Sc2SbS (space group R-3m, #166) by MACE-MPA-0 (machine-learned potential) → stiffness matrix element C44 63.74 GPa, νH 0.238, longitudinal acoustic velocity (polycrystalline average) 5.210 km s⁻¹, aggregate shear-wave velocity VS 3.056 km s⁻¹, Debye characteristic temperature from elastic data 364.1 K
C4H12N2S2Zn (space group C2/c, #15) by r²SCAN+rVV10 → cV(298 K) 0.897 J/g·K
Zr2TiN (space group Immm), start: r²SCAN by G₀W₀@r²SCAN → G0W0 quasiparticle lifetime of electrons 2 eV above the Fermi level 4.0 fs, G0W0 electron inelastic mean free path at 2 eV 1.3 nm, quasihole lifetime at 2 eV from one-shot GW 2.9 fs, hole λ_inel (2 eV, G₀W₀) 0.8 nm, G0W0 electron inelastic mean free path at 5 eV 0.4 nm
Ag3Au12Sb (space group P4/mmm, #123) by r2SCAN meta-GGA → unscreened plasma energy of the conduction electrons 5.87 eV, unscreened plasma energy (minimum over polarisation directions) 5.55 eV, plasmonic quality factor −ε1/ε2 at 633 nm 1.9, αs (opaque sample) 23 %, visible transmittance T_vis at a film thickness of 10 nm 41 %, hyperbolic bandwidth 0.00 eV